Q: What does PBE0 give for a N vacancy defect in orthorhombic disilicon dinitride oxide (Si2N2O) (Cmc2_1) (remark: v_N(0) can rearrange into a lower defect; v_N can rearrange into a lower defect)?
A: The transition level above valence band (+1/0) is 3.39 eV and the transition level above valence band (0/-1) is 4.00 eV.

Task: estimate the HSE result for a Se vacancy defect in tetragonal CuZn2AlSe4 (I-42m).
Answer: transition level above valence band (+2/0) 0.87 eV, transition level below conduction band (+2/0) 1.37 eV, transition level above valence band (0/-1) 1.86 eV, transition level below conduction band (0/-1) 0.38 eV, transition level above valence band (-1/-2) 2.23 eV and transition level below conduction band (-1/-2) 0.01 eV

Q: What does HSE give for Zr on In's site in InF3 (R-3c) (remark: further charges may be stable)?
A: The transition level above valence band (+1/0) is 6.26 eV and the transition level below conduction band (+1/0) is 0.19 eV.

Q: What does PBE0 give for Zr substituting for La in hexagonal lanthanum oxide?
A: The transition level above valence band (+1/-1) is 5.18 eV.

Q: What does HSE give for the Te self-interstitial in orthorhombic Cd4Te3Se (Pmm2) (remark: further charges may be stable)?
A: The transition level above valence band (+2/0) is 0.16 eV and the transition level below conduction band (+2/0) is 1.24 eV.

Q: What does DD-RSH-CAM give for Zr on Si's site in HfSiO4 (I41/amd)?
A: The transition level above valence band (-2/-3) is 8.17 eV, the transition level below conduction band (-2/-3) is 0.75 eV, the transition level above valence band (-3/-4) is 8.42 eV and the transition level below conduction band (-3/-4) is 0.50 eV.

Q: What does HSE give for Hf on In's site next to a vacancy of In in bixbyite In2O3 (Ia-3) (remark: Hf_In–v_In(+2) can rearrange into a lower defect; the host may rearrange around Hf_In–v_In(+2); the host may rearrange around Hf_In–v_In(+1))?
A: The transition level above valence band (+2/+1) is 0.49 eV and the transition level below conduction band (+2/+1) is 2.11 eV.

Task: estimate the HSE result for the complex formed by Si substituting for Ga and an In vacancy defect in monoclinic IGZO (InGaZnO4) (P2/m) (ordered alloy structure) (remark: Si_Ga–v_In(+1) can rearrange into a lower defect; the host may rearrange around Si_Ga–v_In(+1); Si_Ga–v_In can rearrange into a lower defect).
Answer: transition level above valence band (+1/-1) 1.15 eV and transition level below conduction band (+1/-1) 1.83 eV

Q: What does HSE give for Ga substituting for Si in a-O66.67Si33.33 (site-averaged) (remark: this method failed its lab check; a learned potential made the glass; HSE06 spreads holes too much in silica)?
A: The transition level above valence band (0/-1) is 1.67 eV and the transition level below conduction band (0/-1) is 5.82 eV.

Q: What does r²SCAN with HSE06 band edges give for Be substituting for Si in zinc blende silicon carbide (remark: further charges may be stable)?
A: The transition level above valence band (-1/-2) is 1.44 eV and the transition level below conduction band (-1/-2) is 0.79 eV.
As measured, SiC (6H, P63mc) has a defect level above the valence band of 0.6 eV (for Be, acceptor, second of two levels, p-type, Hall effect). As measured, SiC (phase not stated) has a defect level above the valence band of 0.6 eV (for Be, Hall mobility, acceptor, one of two levels of double acceptor, simplified analysis, Hall measurements).

Q: What does r²SCAN with HSE06 band edges give for Mn substituting for Y in Gd2S3-type yttrium oxide (direct coordinates 0.26 0.25 0.95, Wyckoff symbol 4c) (remark: further charges may be stable)?
A: The transition level above valence band (+3/+2) is 0.39 eV, the transition level below conduction band (+3/+2) is 3.89 eV, the transition level above valence band (+2/+1) is 1.05 eV, the transition level below conduction band (+2/+1) is 3.22 eV, the transition level above valence band (+1/0) is 1.92 eV and the transition level below conduction band (+1/0) is 2.36 eV.

Task: estimate the DD-RSH-CAM result for F substituting for O in monoclinic RbBaScSi3O9 (P2_1/c) (on the 4e position, fractional coordinates 0.1, 0.71, 0.0).
Answer: transition level above valence band (+1/-1) 6.92 eV and transition level below conduction band (+1/-1) 1.79 eV

Task: estimate the r²SCAN with HSE06 band edges result for Al substituting for Si in monoclinic ZnSiAsP (Cc).
Answer: transition level above valence band (0/-1) 0.03 eV and transition level below conduction band (0/-1) 1.78 eV

Task: estimate the r²SCAN with HSE06 band edges result for N substituting for Si in beta-molybdenum disilicide (P6_222).
Answer: transition level above valence band (-1/-3) 0.31 eV and transition level below conduction band (-1/-3) 0.23 eV

Q: What does DD-RSH-CAM give for interstitial H in beta-TaON (P21/c)?
A: The transition level above valence band (+1/-1) is 3.05 eV and the transition level below conduction band (+1/-1) is 0.34 eV.

Q: What does DD-RSH-CAM give for Te vacancy in Hg2Cd2ZnTe5 (I-4m2) (site 2c at 0 0.5 0.25)?
A: The transition level above valence band (+2/0) is 0.57 eV and the transition level below conduction band (+2/0) is 0.58 eV.